Simulation summary

bismuth in the (001) face of silicon at +3 percent strain with the bromine chemical potential set to Δμ = −0.42 eV / r2SCAN meta-GGA / specific surface energy 0.719 J m⁻² / chemical potential Δμ at clearing -1.11 eV / distance to the nearest phase boundary 0.66 eV / ΔE_seg -1.82 eV
silicon in the (001) face of germanium at +0.5 percent strain with the iodine chemical potential set to Δμ = −0.28 eV / VASP (PBE) / specific surface energy 0.599 J m⁻² / distance to the nearest phase boundary 0.16 eV / ΔE_seg -0.0998 eV